{"formula": "Li3Y3HfS8", "sg": "R-3m, No. 166", "xc": "r2SCAN shifted to the HSE06 gap", "refractive index at 589 nm (across c)": 2.55, "refractive index at 589 nm (along c)": 2.38}
{"formula": "Sr8As5Cl", "sg": "I-4, No. 82", "xc": "r2SCAN+rVV10 shifted to the HSE06 gap", "refractive index at 589 nm (across c)": 3.26, "refractive index at 589 nm (along c)": 3.48}
{"formula": "RbTcHCl6", "sg": "P1, No. 1", "xc": "r2SCAN+rVV10 shifted to the HSE06 gap", "refractive index at 589 nm (at 41° from a)": 1.91, "refractive index at 589 nm (at 34° from c)": 2.06, "refractive index at 589 nm (at 40° from b)": 2.14}
{"formula": "CsCeMnSe3", "sg": "Cmcm", "xc": "r2SCAN+rVV10 shifted to the HSE06 gap", "refractive index at 589 nm (along a)": 2.21, "refractive index at 589 nm (along b)": 2.06, "refractive index at 589 nm (along c)": 2.22}